First-principles data

alpha-Hf2O(PO4)2 (space group C2/m), (20-1) surface, ending in O over O and P, from the bulk band edges; r2SCAN meta-GGA; valence band maximum below the vacuum level 8.31 eV
δ1-ZnLiPO₄, (010)-oriented surface, O-terminated, with LiZnPO₂ beneath, from the bulk band edges; r2SCAN meta-GGA; valence band maximum below the vacuum level 7.81 eV
BiSb3S6 (space group P21/m), (100) surface, ending in Sb over 2 S, Sb and S, from the bulk band edges; r2SCAN+rVV10; valence band maximum below the vacuum level 5.18 eV
CaCN₂ (space group R3̄m, #166), (011̄2)-oriented surface; r2SCAN meta-GGA; valence band maximum below the vacuum level 4.86 eV
AgCsTe (space group P1̄, #2), (010)-oriented surface; r2SCAN+rVV10; valence band maximum below the vacuum level 3.81 eV
tetragonal Rb₂TeI₆ (space group P4/mnc, #128), (100)-oriented surface, I-terminated, with I and Rb₂TeI₂ beneath, from the bulk band edges; HSE06 hybrid DFT; valence band maximum below the vacuum level 6.38 eV
Zn₃Cd₂Se₂Te₃ (space group Cm, #8), (010)-oriented surface, 8.6 Å thick; DFT (PBEsol); valence band maximum below the vacuum level 5.41 eV
Ag₂BaO₂ (space group I4₁/amd, #141), (100)-oriented surface; r2SCAN meta-GGA; valence band maximum below the vacuum level 4.10 eV
GaO (space group Immm), (100) surface, 9.8 Å film; DFT (PBEsol); valence band maximum below the vacuum level 4.83 eV
zinc blende GeSi (space group F4̄3m, #216), (111)-oriented surface, Ge-terminated, with Si beneath, from the bulk band edges; HSE06 hybrid DFT; valence band maximum below the vacuum level 5.11 eV
AuCuSeS₃ (space group P2₁/m, #11), (102̄)-oriented surface, terminated by half a layer of Se₂S₄, with S beneath, from the bulk band edges; HSE06 hybrid DFT; valence band maximum below the vacuum level 6.13 eV
AlGdO₃ perovskite (space group Pnma, #62), (121)-oriented surface; r2SCAN meta-GGA; valence band maximum below the vacuum level 6.63 eV